Simulation summary

According to r2SCAN, Au2Li (#63) has a unscreened plasma energy of free electrons of 6.32 eV, a least unscreened plasma energy over polarisations of 5.17 eV, a plasmonic quality −ε1/ε2 at 633 nm of 0.87, a sunlight absorbed by an opaque piece of 30 %, a daylight through a 10 nm film of 34 % and a width of hyperbolic range of 0.00 eV.
At the r2SCAN level, Au2ScZr (#123) shows a unscreened plasma energy of free electrons of 4.69 eV, a least unscreened plasma energy over polarisations of 3.04 eV, a lowest plasmon of 12.15 eV, a plasmonic quality −ε1/ε2 at 633 nm of 0.51, a sunlight absorbed by an opaque piece of 42 % and a daylight through a 10 nm film of 46 %.